crystal & symmetry & method & result \\
\hline
terbium palladium silicide (TbPd₂Si₂) & I4/mmm, #139 & r2SCAN & ε$_2$^inter(3 eV) 7.5; ε$_2$^inter(5 eV) 6.8 \\
ScIrZn$_2$ & I4/mmm & r2SCAN & ε$_2$^inter(0.5 eV) 4.3; ε$_2$^inter(0.75 eV) 2.0; ε$_2$^inter(1 eV) 1.8; ε$_2$^inter(1.25 eV) 3.2; ε$_2$^inter(1.5 eV) 7.4; ε$_2$^inter(2 eV) 14 \\
Sc$_2$ZrGa & P4/mmm & r2SCAN & ε$_2$^inter(3 eV) 11; ε$_2$^inter(5 eV) 6.9 \\
Ba$_5$Ga$_2$Al$_3$Pb & P$\bar{6}$m2 & r2SCAN & ε$_2$^inter(0.5 eV) 18; ε$_2$^inter(0.75 eV) 14; ε$_2$^inter(1 eV) 24; ε$_2$^inter(1.25 eV) 27; ε$_2$^inter(1.5 eV) 20; ε$_2$^inter(2 eV) 19 \\
Ag$_3$GaAl$_2$ & P2$_1$/m & r2SCAN & ε$_2$^inter(3 eV) 13; ε$_2$^inter(5 eV) 2.9 \\
Mg3Ir2In2 & R-3m & r2SCAN & ε$_2$^inter(0.5 eV) 66; ε$_2$^inter(0.75 eV) 33; ε$_2$^inter(1 eV) 21; ε$_2$^inter(1.25 eV) 14; ε$_2$^inter(1.5 eV) 14; ε$_2$^inter(2 eV) 17 \\
CaLaPtGa & Amm2 & r2SCAN & ε$_2$^inter(3 eV) 8.8; ε$_2$^inter(5 eV) 5.5 \\
Ir$_2$HfAl & P4/mmm & r2SCAN & ε$_2$^inter(3 eV) 21; ε$_2$^inter(5 eV) 13 \\
Nb$_2$Pd$_8$Ga & Immm & r2SCAN & ε$_2$^inter(0.5 eV) 35; ε$_2$^inter(0.75 eV) 32; ε$_2$^inter(1 eV) 31; ε$_2$^inter(1.25 eV) 32; ε$_2$^inter(1.5 eV) 29; ε$_2$^inter(2 eV) 33 \\
BiMn$_2$PtO$_8$ & Cmmm & r2SCAN+U & ε$_2$^inter(3 eV) 6.2; ε$_2$^inter(5 eV) 7.0 \\
La$_2$Cu$_4$GaAl$_3$ & P$\bar{4}$m2 & r2SCAN & ε$_2$^inter(3 eV) 9.0; ε$_2$^inter(5 eV) 8.7 \\
W2MoAl & P42/mmc & r2SCAN & ε$_2$^inter(0.5 eV) 39; ε$_2$^inter(0.75 eV) 49; ε$_2$^inter(1 eV) 36; ε$_2$^inter(1.25 eV) 40; ε$_2$^inter(1.5 eV) 37; ε$_2$^inter(2 eV) 30 \\
Ca2Pd6GeB & R-3m & r2SCAN & ε$_2$^inter(0.5 eV) 63; ε$_2$^inter(0.75 eV) 40; ε$_2$^inter(1 eV) 27; ε$_2$^inter(1.25 eV) 20; ε$_2$^inter(1.5 eV) 13; ε$_2$^inter(2 eV) 19 \\
B2 YAg & - & r2SCAN & ε$_2$^inter(3 eV) 5.6; ε$_2$^inter(5 eV) 5.3 \\
Sr2Rh3CuZn4 & P-4m2 & r2SCAN & ε$_2$^inter(0.5 eV) 68; ε$_2$^inter(0.75 eV) 52; ε$_2$^inter(1 eV) 29; ε$_2$^inter(1.25 eV) 28; ε$_2$^inter(1.5 eV) 23; ε$_2$^inter(2 eV) 17 \\
Pd$_2$ZrSe$_3$ & P2$_1$/m & r2SCAN+rVV10 & ε$_2$^inter(3 eV) 11; ε$_2$^inter(5 eV) 6.4 \\
Zr$_4$RuPd & Cmmm & r2SCAN & ε$_2$^inter(3 eV) 18; ε$_2$^inter(5 eV) 12 \\
Pd$_8$Se & I4/mmm & r2SCAN & ε$_2$^inter(0.5 eV) 123; ε$_2$^inter(0.75 eV) 104; ε$_2$^inter(1 eV) 96; ε$_2$^inter(1.25 eV) 52; ε$_2$^inter(1.5 eV) 30; ε$_2$^inter(2 eV) 18 \\
Pd5Te & C2/m & r2SCAN & ε$_2$^inter(3 eV) 11; ε$_2$^inter(5 eV) 6.0 \\
Li$_3$ErSb$_2$ & P$\bar{3}$m1 & r2SCAN & ε$_2$^inter(0.5 eV) 0.06; ε$_2$^inter(0.75 eV) 0.01; ε$_2$^inter(1 eV) 0.00; ε$_2$^inter(1.25 eV) 2.2; ε$_2$^inter(1.5 eV) 5.8; ε$_2$^inter(2 eV) 16 \\
La3In5 & Cmcm & r2SCAN & ε$_2$^inter(3 eV) 11; ε$_2$^inter(5 eV) 8.8 \\
La$_2$PtGa & P2$_1$/m & r2SCAN & ε$_2$^inter(3 eV) 7.7; ε$_2$^inter(5 eV) 8.0 \\
La$_2$Zn$_2$Al$_3$ & C2/m & r2SCAN & ε$_2$^inter(3 eV) 14; ε$_2$^inter(5 eV) 8.3 \\
Ni$_8$Ge$_2$Si & Immm & r2SCAN & ε$_2$^inter(0.5 eV) 73; ε$_2$^inter(0.75 eV) 68; ε$_2$^inter(1 eV) 47; ε$_2$^inter(1.25 eV) 38; ε$_2$^inter(1.5 eV) 31; ε$_2$^inter(2 eV) 16 \\